Calculated properties

We ran r2SCAN on GaNi₂Mg₃ (Fd-3m) and found that its ΔHf is -0.30 eV/atom. We ran r2SCAN on PtMo₂ (C2/m) and found that its atomic volume is 15.3 Å^3/atom. When Al₈BeMg₃O₁₆ (P6₃mc) is calculated with r2SCAN, the wavenumber of the most intense Raman band is 418 cm⁻¹, the strongest Raman peak area as % of total spectral area is 17 and the directionally averaged high-frequency permittivity is 2.92. When CuCo (R-3m) is calculated with r2SCAN, the zz component of the Co electric-field-gradient tensor in its principal axis system is 1.66 ×10²¹ V/m², the quadrupole asymmetry parameter for cobalt is 0.00, the Co quadrupolar coupling magnitude is 16.9 MHz, the highest nuclear quadrupole resonance frequency of cobalt is 3.62 MHz, the zz component of the Cu electric-field-gradient tensor in its principal axis system is -0.33 ×10²¹ V/m² and the quadrupole asymmetry parameter for copper is 0.00. We ran r2SCAN on Ag₃Sr₂Ba (P4/mmm) and found that its zz component of the Ba electric-field-gradient tensor in its principal axis system is -4.86 ×10²¹ V/m², its quadrupole asymmetry parameter for barium is 0.00, its Ba quadrupolar coupling magnitude is 27.7 MHz, its highest nuclear quadrupole resonance frequency of barium is 13.9 MHz, its zz component of the Sr electric-field-gradient tensor in its principal axis system is 1.75 ×10²¹ V/m² and its quadrupole asymmetry parameter for strontium is 0.00. We ran HSE06+D3 on AlInSe₃ (Cmc2₁) (biaxially strained by +1.5% in the (010) plane) and found that its calculated smallest direct gap is 2.039 eV, its E_strained − E_unstrained is 3.863 meV/atom and its average in-plane stress (tensile positive) is 1.610 GPa. We ran r2SCAN with HSE06 band edges on V_Si in defect zinc blende Si₃P₄ (in the growth environment that most promotes this defect) (remark: further charges may be stable) and found that its midgap formation energy is 1.56 eV. We ran r2SCAN on Rb4CaO3 (Cc) and found that its calculated minimum direct energy gap is 2.50 eV. When ZnPuF6·3H2O (C2/c) is calculated with r2SCAN, the first-neighbor distance r(O–H) is 0.97 angstrom, the first-neighbor distance r(H–F) is 1.68 angstrom, the first-neighbor distance r(Zn–F) is 1.99 angstrom and the first-neighbor distance r(Pu–F) is 2.23 angstrom. When Nd on Ag's site in Ag2CuAsO4 (P1) (site 1a at 0.17 0.75 0.53, in the growth that favours it most) is calculated with r2SCAN with HSE06 band edges (remark: further charges may be stable), the formation energy E_f of the defect with charge +2 for a Fermi level at the top of the valence band is 1.54 eV. We ran r2SCAN+U on tetragonal tungsten bronze Nb₅CeK₂O₁₅ and found that its hole mass parallel to the c-axis is 14 mₑ. We ran r2SCAN + SOC on p-type conduction in SnGeP₂O₈ (C2/m) and found that its Seebeck coefficient (1e+18 cm⁻³ doping, 900 K) is 809 μV/K, its Seebeck coefficient (1e+19 cm⁻³ doping, 900 K) is 610 μV/K, its Seebeck coefficient (1e+20 cm⁻³ doping, 900 K) is 412 μV/K and its Seebeck coefficient (1e+21 cm⁻³ doping, 900 K) is 214 μV/K. When CrRb₃F₇ (P4/mbm) is calculated with r2SCAN+U, the c-axis electron effective mass is 8.9 mₑ. We ran r2SCAN+rVV10 with HSE06 band edges on As_S in In₄CdAs₄S (R3m) and found that its acceptor level (0/1-) above Ev is 0.04 eV and its acceptor level (0/1-) below Ec is 0.44 eV. When Ir₉La₂Ca (R-3m) is calculated with r2SCAN, the interband ε2 at 3 eV is 17 and the interband ε2 at 5 eV is 9.5. When Zn₇Au₂Cu₂ (C2/m) is calculated with r2SCAN, the first-neighbor distance r(Cu–Zn) is 2.48 angstrom and the first-neighbor distance r(Au–Zn) is 2.63 angstrom. We ran r2SCAN on AuAgPd₂ (R3m) and found that its perceptual lightness L* is 84, its redness (a*) is 1, its CIE 1976 b* coordinate is 6 and its chroma C* is 6. When SnI2 (P-3m1) is calculated with r2SCAN+rVV10, the incompressibility is 15 GPa. When Y₆Sb₅S (C2/m) is calculated with r2SCAN+rVV10, the elastic modulus c44 is 58.2 GPa, the elastic modulus c55 is 59.3 GPa, the elastic modulus c66 is 44.7 GPa, the elastic modulus c15 is -19.8 GPa, the elastic modulus c25 is 19.4 GPa and the elastic modulus c35 is 0.4 GPa. When Ti2S3 (C2/m) is calculated with HSE06, the largest magnitude of the magnetisation integrated over one Ti-centred atomic sphere is 0.75 μB. When Sn₆CdMg₅As₁₂ (I-4) is calculated with r2SCAN, the incompressibility is 54 GPa. When IrRuInBa₃O₉ (P6₃mc) is calculated with r2SCAN, the E_above_hull is 10 meV/atom, the cohesive energy per atom is 5.24 eV/atom, the crystal density is 7.58 g/cm³ and the E_form (SOC) is -2.085 eV/atom. We ran r2SCAN+rVV10 on B3 MgTe and found that its maximum acousto-optical figure of merit n⁶p²/(ρv³) for longitudinal sound waves is 1.33 10⁻¹⁵ s³/kg, its maximum n⁷p²/(ρv) for Brillouin scattering is 38.3 10⁻⁹ m² s/kg, its pressure derivative of the average refractive index (dn/dP) is 3.07 10⁻³ per GPa and its highest photoelastic stress coefficient is 23.8 per TPa. When a dilute C solute on B's site in Nb2B3 (Cmcm) is calculated with r2SCAN, the ΔH_soln (at solute saturation) is 1.66 eV and the solute-induced volume change is -1.9 Å³ per solute atom. We ran r2SCAN+rVV10 on glassy Hf₀.₇₂Al₀.₁₇Zr₀.₁₁O₁.₉₂ (remark: a learned potential made the glass) and found that its mass per unit volume is 8.329 g/cm³, its E-modulus is 163.073 GPa, its avg. CN of cations is 6.244, its bond length averaged over all bonds is 2.077 angstrom and its per-atom formation energy is -3.645 eV/atom. We ran r2SCAN+rVV10 on MgBi₂Se₄ (R-3m) and found that its calculated bandgap energy is 1.02 eV. We ran r2SCAN+rVV10 on RbFeCrTe3 (P21/m) and found that its zz component of the Cr electric-field-gradient tensor in its principal axis system is 0.78 ×10²¹ V/m², its quadrupole asymmetry parameter for chromium is 0.52, its Cr quadrupolar coupling magnitude is 2.83 MHz and its highest nuclear quadrupole resonance frequency of chromium is 1.48 MHz. We ran r2SCAN+U on a substitutionally disordered alloy of YV₀.₈₇₅Al₀.₁₂₅O₃ (Pnma) and found that its alloy formation energy relative to the end members is 4.5 meV/atom, its regular-solution coefficient of the mixing energy is 0.206 eV per shared site, its net spin moment ms is 0.35 μB per atom, its crystal density is 5.50 g/cm³ and its departure of the cell volume from Vegard's law (positive if larger) is 0.1 %. When S on O's site in rutile GeO2 (P42/mnm) is calculated with HSE06, the donor level (1+/0) above Ev is 1.34 eV and the donor level (1+/0) below Ec is 2.39 eV. When ScMg2Pt9 (P4/mmm) is calculated with r2SCAN, the Sc-3d N(EF) per eV per Sc atom is 0.32 and the Pt-5d N(EF) per eV per Pt atom is 0.83. We ran r2SCAN+rVV10 on a Fm-3m NbC(100)/Pm-3m RbGeI₃(100) stack (remark: this method failed a lab check: work of separation) and found that its ideal work of separation (W_sep) is 0.481 J m-2. When SnPbGe2CSi3 (Pm) is calculated with SOGGA (remark: doubtful: the cell and its end members may not have kept one structure), the mixing enthalpy with respect to Pm SnPbGe₃Si₃ and Pm SnPbC₃Si₃ is 67.83 meV/atom.